DFT results

NaMgIrH4 (P2_1/m, no. 11) / DFT-r2SCAN / conventional cell volume 155.7 Å³ / number of atoms in the cell 14 / volume per atom 11.12 Å³
Hf3S5 (P-1) / r2SCAN+rVV10 / conventional cell volume 329.1 Å³ / number of formula units Z 2
Sc4SbTe3 (P63/mmc) / DFT-r2SCAN / conventional cell volume (16 atoms) 410.7 Å³
SrH2 (P4/nmm) / DFT-HSE06 / conventional cell volume 91.08 Å³ / number of formula units Z 2
CsScCl4 (Pbcn, no. 60) / r2SCAN+rVV10 / conventional cell volume 856.8 Å³ / number of atoms in the cell 24
CdZn2BeTe4 (P-4m2, no. 115) / r2SCAN+rVV10 / conventional cell volume 225.6 Å³ / number of formula units Z 1
Y4Fe4BC3 (I4mm, no. 107) / r2SCAN+rVV10 / conventional cell volume (Z = 2) 357.7 Å³ / volume per atom 14.91 Å³
BeHgZn3S5 (Imm2, no. 44) / DFT-PBEsol / conventional cell volume (20 atoms) 385.2 Å³ / volume per atom 19.26 Å³
CsNa7Br2 (P4/mmm) / optB86b-vdW / conventional cell volume (10 atoms) 347.3 Å³ / volume per atom 34.73 Å³
VNbCN (P3m1, no. 156) / SevenNet-0 (machine-learned potential) / conventional cell volume (4 atoms) 41.70 Å³
MgSiN2 (P4_12_12, no. 92) / DFT-r2SCAN / conventional cell volume (Z = 4) 173.1 Å³
HoErLuYO6 (Ibca) / DFT-r2SCAN / conventional cell volume 1154 Å³ / number of formula units Z 8
SrCaNi3 (P3m1, no. 156) / r2SCAN+rVV10 / conventional cell volume 116.4 Å³ / number of formula units Z 1
La4Ni2In5 (P2/m, no. 10) / DFT-r2SCAN / conventional cell volume 290.9 Å³ / number of atoms in the cell 11 / volume per atom 26.45 Å³
Hg3ZnTe4 (P-4m2) / DFT-PBE / conventional cell volume 277.7 Å³ / number of atoms in the cell 8
HfZr3N4 (I4/mmm) / MACE-MPA-0 (machine-learned potential) / conventional cell volume 193.5 Å³ / number of formula units Z 2 / volume per atom 12.09 Å³
Ca2Ti2O5S (Amm2) / PW91 / conventional cell volume (Z = 2) 286.5 Å³
Cd3In (Pm-3m) / SevenNet-l3i5 (machine-learned potential) / conventional cell volume 96.85 Å³ / number of atoms in the cell 4
BaTm2O4 (Pnma) / DFT-r2SCAN / conventional cell volume 417.8 Å³ / number of atoms in the cell 28 / volume per atom 14.92 Å³
Y6Bi17NiO36 (P1, no. 1) / DFT-r2SCAN / conventional cell volume (Z = 1) 1025 Å³
Ge2Se5 (C2/m, no. 12) / PET-OMat-S (machine-learned potential) / conventional cell volume 386.2 Å³ / number of atoms in the cell 14 / volume per atom 27.59 Å³
bcc Au / AM05 / conventional cell volume (2 atoms) 34.02 Å³
δ-TiH2 / DFT-PBE / conventional cell volume (12 atoms) 86.52 Å³
In4Al2P3SbAs2 (R3, no. 146) / PET-OMAD-S (machine-learned potential) / conventional cell volume (hexagonal axes, Z = 3) 927.4 Å³
Heusler TiNi2Ga (Fm-3m) / PET-OMat-S (machine-learned potential) / conventional cell volume 203.5 Å³ / number of formula units Z 4 / volume per atom 12.72 Å³
BaSiP2 (C2/c, no. 15) / r2SCAN+rVV10 / conventional cell volume (Z = 16) 1570 Å³
MgNi (R-3m, no. 166) / DFT-r2SCAN / conventional cell volume (hexagonal axes, Z = 9) 257.4 Å³
AuZn4Ga (Imma, no. 74) / DFT-r2SCAN / conventional cell volume (Z = 4) 370.8 Å³
Pd5AgSi (P4/mmm, no. 123) / DFT-PBEsol / conventional cell volume 105.3 Å³ / number of formula units Z 1
ZrMo5 (Cmmm, no. 65) / DFT-r2SCAN / conventional cell volume 197.5 Å³ / number of atoms in the cell 12 / volume per atom 16.46 Å³
orthorhombic Lu2W3O12 / DFT-r2SCAN / conventional cell volume (68 atoms) 1374 Å³
CuBi2S3F (P2_1/m, no. 11) / PBEsol+D3 / conventional cell volume 266.6 Å³ / number of formula units Z 2 / volume per atom 19.04 Å³